Computed values

- K2CoI4 in P21/m, No. 11: DFT-r2SCAN total magnetic moment per atom 0.00 μ_B/atom